First-principles data

VMo2C2 [R-3m] by phonons alone in r²SCAN, at 300 K -> electron MFP at room temperature (r²SCAN, incl. SOC correction if any) 3.4 nm, phonon contribution to the electrical resistivity at room temperature 29.40 μΩ cm
orthorhombic Ga₂SeTe₂ [Imm2, orthorhombic], at p = 8 GPa by r2SCAN meta-GGA -> V/N 25.3 Å³/atom
ZrCu2Al4 [P21/m] by r2SCAN meta-GGA -> occupation n_4d per Zr atom 3.4, mean energy of the filled zirconium 4d states measured from the Fermi level -2.45 eV, occupation n_3d per Cu atom 9.7, mean energy of the filled copper 3d states measured from the Fermi level -4.54 eV, occupation n_3p per Al atom 2.3, mean energy of the filled aluminum 3p states measured from the Fermi level -4.03 eV
hexagonal SrMg₃Ag₂ [P6/mmm, hexagonal] by OFR2 -> V/N 23.4 Å³/atom
monoclinic Y₂CrTiO₆ [P2₁/c, monoclinic] by r²SCAN+U shifted to the HSE06 gap -> calculated offset of the absorption onset above the band gap 0.31 eV, photon energy hν at the 10 per micron onset of direct absorption 4.69 eV, linear absorption coefficient (direct transitions, 589 nm) 0.00 per μm, limiting efficiency of a 0.5-micrometre-thick solar cell based on the direct absorption spectrum 10.9 %
trigonal ScIn₃O₃ [P3̄, trigonal] by r2SCAN meta-GGA -> V/N 16.6 Å³/atom
tetragonal NiCuP [P4/nmm, tetragonal] by r2SCAN meta-GGA -> elastic constant C11 218 GPa, elastic constant C12 101 GPa, elastic constant C13 125 GPa, elastic constant C33 301 GPa, elastic constant C44 21.0 GPa, elastic constant C66 26.9 GPa
orthorhombic YCuHfS₄ [Imma, orthorhombic] by r²SCAN + spin-orbit coupling (remark: The undoped crystal's own electrons and holes change the coefficient by 10 μV/K or more up to 10¹⁹ per cm³ at 600 K and up to 10²⁰ at 900 K, and the second set's often at heavier doping and lower temperature too. Those values, of which some even have their sign reversed, hang on the gap, and on giving electrons and holes the same relaxation time. r2SCAN usually makes a gap too narrow. HSE06 gives these bands a gap of 0.99 eV) -> intrinsic Seebeck coefficient at room temperature with DOS scattering -416 uV/K, intrinsic Seebeck coefficient at 600 K with DOS scattering -242 uV/K, intrinsic Seebeck coefficient at 900 K with DOS scattering -177 uV/K
orthorhombic Ra₂AgF₈ [Immm, orthorhombic] by r2SCAN meta-GGA -> hole effective mass along [100] 1.3 m₀
tetragonal Nb₂S [P4/nmm, tetragonal] by r²SCAN+D3(BJ) (remark: without LO-TO splitting) -> ω_max(Γ) 323 cm⁻¹
monoclinic Sc₅HfTi₂N₈ [C2/m, monoclinic] by r2SCAN meta-GGA -> minimum plasma frequency over polarization directions 5.23 eV, principal plasma energy ratio ħω_p,mid/ħω_p,max 1, solar absorption efficiency of a flat surface 49 %, negative of the ratio of the real to the imaginary part of the permittivity at 555 nm 0.00, reflectivity R(λ = 555 nm) 11 %
Hf3CoPd2Zn3 [P-62m] by r2SCAN meta-GGA -> V/N 16.3 Å³/atom
orthorhombic LiSm₂YTe₅ [Immm, orthorhombic] by r2SCAN meta-GGA -> density ρ 4.97 g/cm^3, energy above the lowest-energy combination of other phases 222 meV per atom
orthorhombic Y₂In₃Sn [Pmm2, orthorhombic] by r2SCAN meta-GGA -> real part of the dielectric constant at a wavelength of 633 nm -9.4, imaginary permittivity ε″ at 633 nm 26
monoclinic Mg₂Ni [C2/m, monoclinic] by PBEsol+DMFT -> maximum dynamically screened moment of a d shell in the paramagnetic state 0.061 Bohr magnetons, highest instantaneous on-site magnetic moment of the d electrons 0.834 Bohr magnetons, QP mass enhancement 1.156
triclinic C₁₉H₁₇NaO₁₉Zn₃ [P1, triclinic] by r²SCAN + spin-orbit coupling -> SOC-induced valence-band spin splitting 0.00 meV, CB spin splitting 0.00 meV
tetragonal BaGaAlSe₄(110) [P4/nbm, tetragonal], terminated by a half layer of Ba, with Se beneath, from the bulk band edges by HSE06 hybrid DFT -> VBM depth below vacuum 4.55 eV
BiScO3 [R3c], Cl on O's site, in the growth that favours it most by r²SCAN with HSE06 band edges (remark: further charges may be stable) -> ΔE_f(q = +1) with the Fermi energy at the VBM 0.23 eV, ΔE_f(q = 0) with the Fermi energy at the VBM 3.75 eV, ΔE_f(q = -1) with the Fermi energy at the VBM 7.13 eV
hexagonal GdRh₃Si₂ [P6/mmm, hexagonal] by r2SCAN meta-GGA -> shear modulus G 108 GPa, elastic modulus 272 GPa, Poisson ratio 0.26, density ρ 9.04 g/cm^3, modulus of hydrostatic compression 187 GPa, A^U 0.07
tetragonal Ni₂CuAl(100) [I4/mmm, tetragonal], 7.4 Å thick film by r²SCAN+rVV10 -> average DOS within approximately ±0.2 eV of the Fermi level 0.507 states/eV per atom
AlSb₀.₆₈₇₅P₀.₃₁₂₅–AlSb heterointerface, strained to InAs (001) by HSE06 + spin-orbit coupling -> VBM of AlSb0.6875P0.3125 relative to AlSb -0.133 eV, calculated energy gap of AlSb0.6875P0.3125 1.190 eV, calculated energy gap of AlSb 1.419 eV
Fm-3m Al(100) on I-4 Cu2ZnSnSe4(100) by r²SCAN+rVV10 -> minimum atom–atom distance between film and substrate 2.44 Å, interface dipole -0.288 eV
orthorhombic CaNi₂Zn₁₀ [Fmmm, orthorhombic] by r2SCAN meta-GGA -> principal component of the electric field gradient at the calcium site -1.56 ×10²¹ V/m², electric field gradient asymmetry η at the calcium nucleus 0.31, Ca NQCC (absolute value) 1.53 MHz, highest Ca NQR frequency 0.326 MHz, principal component of the electric field gradient at the nickel site -2.53 ×10²¹ V/m², electric field gradient asymmetry η at the nickel nucleus 0.24
PrPt2 [Fd-3m] by r2SCAN meta-GGA -> ε_2 at 0.5 eV excluding the intraband (Drude) term 56, ε_2 at 0.75 eV excluding the intraband (Drude) term 60, ε_2 at 1 eV excluding the intraband (Drude) term 56, ε_2 at 1.25 eV excluding the intraband (Drude) term 28, ε_2 at 1.5 eV excluding the intraband (Drude) term 30, ε_2 at 2 eV excluding the intraband (Drude) term 30